DFT results

The (11-20) surface of Co5Cu2 (R-3m) (4.9 Å film) was studied in DFT (LDA) (remark: doubtful: it includes the strain energy of another functional's geometry), where its surface energy equals 3.10 J/m2.
The (111) surface of BaN2 (C2/c) was studied in DFT (r2SCAN), where its surface energy equals 0.44 J/m2.
Within DFT (r2SCAN), the (110) GeB3 surface (Imma) (top layer B, then 2 B) is found to have a surface energy of 1.98 J/m2.
Within DFT (r2SCAN), the (010) Sc11Cu4Al9 surface (Cmmm) is found to have a surface energy of 1.66 J/m2.
Within DFT (r2SCAN), the (0001) Ca6NiCu5As6 surface (P-62m) (non-spin-polarized) is found to have a surface energy of 1.17 J/m2.
Within r2SCAN+U, the (100) Ba2CrO4 surface (Pnma) (top layer Ba, then 3 O, Cr and BaO) is found to have a surface energy of 0.80 J/m2.
Within DFT (r2SCAN), the (11-1) surface of Zr7Sn16TcO47F (Cm) is found to have a surface energy of 1.18 J/m2.
Within DFT (r2SCAN), the (001) TbSbO4 surface (P-1) is found to have a surface energy of 1.20 J/m2.
Within DFT (r2SCAN), the (110) wurtzite-derived zinc silicon nitride surface is found to have a surface energy of 2.08 J/m2.
the (11-23) GdNi3AlB surface (P6/mmm) was studied in DFT (r2SCAN), where its surface energy equals 1.85 J/m2.
Within DFT (PBEsol), the (001) YCo4Sn6 surface (I-42m) (film thickness 13.9 Å) is found to have a surface energy of 1.13 J/m2.
the (210) Mg8CuAg7Sb8 surface (F-43m) was studied in r2SCAN+rVV10, where its surface energy equals 0.87 J/m2.
The (101) surface of Zr2Ir (I4/mcm) was studied in DFT (r2SCAN), where its surface energy equals 1.87 J/m2.
Within r2SCAN+rVV10, the (013) Er4O4S3 surface (Amm2) is found to have a surface energy of 1.20 J/m2.
the (110) Ni4GeB surface (P2_1/m) (non-spin-polarized) was studied in DFT (r2SCAN), where its surface energy equals 1.82 J/m2.
the (11-20) ordered CdTe0.8Se0.2 surface (P3m1) was studied in r2SCAN+rVV10, where its surface energy equals 0.33 J/m2.
the (001) Sc5MgIn2 surface (P4/mmm) was studied in DFT (r2SCAN), where its surface energy equals 1.20 J/m2.
Within DFT (r2SCAN), the (110) face of CaYO(BO3) (Pnma) is found to have a surface energy of 0.91 J/m2.
The (10-14) surface of Ag3ScSb2S6 (R3) was studied in r2SCAN+rVV10, where its surface energy equals 0.49 J/m2.
Within DFT (r2SCAN), the (110) Y2Rh3Ge5 surface (Ibam) (top layer half a plane of Rh, then Ge) is found to have a surface energy of 1.45 J/m2.
The (010) face of tellurite (tellurium dioxide) (top layer O, then Te, O and O) was studied in r2SCAN+rVV10, where its surface energy equals 0.39 J/m2.
Within DFT (r2SCAN), the (02-21) KAu31S16 surface (R-3m) is found to have a surface energy of 0.47 J/m2.
Within DFT (LDA), the (001) surface of Ir2O2F3 (C2/c) (10.8 Å film) (remark: doubtful: it includes the strain energy of another functional's geometry) is found to have a surface energy of 1.86 J/m2.
the (201) Mg15SnTe8S8 surface (C2) was studied in DFT (r2SCAN), where its surface energy equals 0.45 J/m2.